Simulation summary

Crystal  Symmetry  Case  Functional  Electronic heat capacity coefficient γ [mJ/(mol K²)]
hexagonal Fe₂GaC  #187  -2% biaxial strain in the (10-10) plane  PBEsol+DMFT  29.560
ZrVSn  I4/mmm  -  PBEsol+DMFT  6.522
Mn2N  P63/mmc  -  PBEsol+DMFT  9.618
orthorhombic NbVNi₄  #59  -  PBEsol+DMFT  15.960